Computed values

Compound & Symmetry & System & Functional & Remark & Result \\
\hline
Ga4As3N & P-43m & - & r2SCAN + spin-orbit coupling & The undoped crystal's own electrons and holes change the coefficient by 10 μV/K or more up to 10²¹ per cm³ at 300 K, up to 10²¹ at 600 K and up to 10²¹ at 900 K, and the second set's often at heavier doping and lower temperature too. Those values hang on the overlap, and on giving electrons and holes the same relaxation time. r2SCAN can close a real gap. HSE06 gives these bands no gap & intrinsic Seebeck coefficient at 300 K 11 μV/K; intrinsic Seebeck coefficient at 600 K 23 μV/K; intrinsic Seebeck coefficient at 900 K 30 μV/K \\
monoclinic Ge₄SiS₆ & Cc & electron transport & HSE06 + spin-orbit coupling & - & maximum power factor per unit relaxation time (PF/τ) at 300 K 8.9 ×10¹⁰ W/(m K² s); maximum power factor per unit relaxation time (PF/τ) at 600 K 19 ×10¹⁰ W/(m K² s); maximum power factor per unit relaxation time (PF/τ) at 900 K 24 ×10¹⁰ W/(m K² s) \\
La4As2O3S6 & Iba2 & - & r2SCAN meta-GGA & - & Pugh ratio (K/G) 1.93; longitudinal sound velocity 4.14 km s⁻¹; shear wave velocity 2.29 km s⁻¹; average sound speed v_avg 2.55 km s⁻¹; Debye temp. 268 K; κ_ph,min 0.60 W/(m K) \\
orthorhombic lanthanum silver aluminum telluride La₂AgAlTe₅ & Cmc2₁ & - & HSE06 hybrid DFT & - & theoretical electronic band gap 1.2 eV \\
monoclinic Y-Co-Ir-Pd compound Y₄CoIrPd & P2/m & - & DFT-LDA & - & electronic density of states near the Fermi level (within about 0.4 eV) 0.605 states/eV per atom \\
Dion–Jacobson layered perovskite Nb₂LaCsO₇ & - & - & r2SCAN meta-GGA & - & La quadrupolar coupling constant C_Q (absolute value) 18.4 MHz; highest pure quadrupole resonance frequency of lanthanum 3.95 MHz; Nb-site V_zz -5.48 ×10²¹ V/m²; (V_xx − V_yy)/V_zz at the Nb site 0.00; Nb quadrupolar coupling constant C_Q (absolute value) 42.4 MHz; highest pure quadrupole resonance frequency of niobium 7.06 MHz \\
cubic boron nitride & - & (Si(B) + V(N)) complex & r2SCAN meta-GGA & v_N can rearrange into a lower defect & complex binding energy (Si(B)⁺ + V(N)⁺ → (Si(B)–V(N))²⁺, > 0 is attractive) 0.52 eV; complex binding energy (Si(B)⁺ + V(N)⁰ → (Si(B)–V(N))⁺, > 0 is attractive) 2.54 eV; complex binding energy (Si(B)⁺ + V(N)⁻ → (Si(B)–V(N))⁰, > 0 is attractive) 4.48 eV; complex binding energy (Si(B)⁰ + V(N)⁻ → (Si(B)–V(N))⁻, > 0 is attractive) 6.14 eV; complex binding energy (Si(B)⁻ + V(N)⁻ → (Si(B)–V(N))²⁻, > 0 is attractive) 7.24 eV \\
Hf4AgSnN2 & P-6m2 & - & DFT-LDA & - & electronic density of states near the Fermi level (within about 0.2 eV) 0.412 states/eV per atom \\